Simulation summary

At the DFT (r2SCAN) level, a sheet of InSbSeTe$_{2}$ (remark: doubtful) shows a conduction band minimum below the vacuum level of 4.86 eV.